Computed values

formula & symmetry & case & functional & result \\
\hline
orthorhombic InAl$_{2}$NAs$_{2}$ & Immm, #71 & - & LDA & formation energy from the elements -0.25 eV per atom \\
WO2IBr & Cc & - & r²SCAN+rVV10 & computed minimum direct band gap with spin-orbit coupling 0.45 eV \\
trigonal CsRbPdSi$_{2}$ & P3m1, #156 & - & r²SCAN & directionally averaged hole effective mass (harmonic mean) 0.605 m_0; VRH shear modulus G 8.01 GPa; VRH Young's modulus 21.07 GPa; elastic stiffness constant C$_{11}$ 18.60 GPa; elastic stiffness constant C$_{12}$ 10.30 GPa \\
orthorhombic LaCu$_{2}$In$_{4}$ & Pnma, #62 & - & r²SCAN & nearest-neighbour bond length d(Cu–In) 2.67 Å; nearest-neighbour bond length d(La–In) 3.27 Å \\
monoclinic Sn$_{2}$VO$_{5}$ & P2$_{1}$/c, #14 & - & r²SCAN+U+rVV10 & density 6.23 g/cm3; decomposition energy ΔE$_{d}$ (compound minus competing phases) 15 meV atom⁻¹ \\
Sc2RhSi & Amm2 & - & r²SCAN & C44 31.8 GPa; C55 69.1 GPa; C66 80.4 GPa \\
cubic LaEuCoH$_{6}$ & F$\bar{4}$3m, #216 & - & r²SCAN & highest nuclear quadrupole resonance frequency of hydrogen 0.020 MHz \\
InGa3N3As & Cm & (010) surface, 7.0 Å film & r²SCAN+D4 & surface electron affinity χ 4.34 eV \\